First-principles data

We ran DFT (PBEsol) on In2Al3GaSb2As4 in C2, No. 5 and found that its unit cell volume is 635.6 Å³ and its number of formula units Z is 2.

We ran r2SCAN meta-GGA on TiNbAlC in P63mc, No. 186 and found that its unit cell volume (Z = 2) is 113.3 Å³.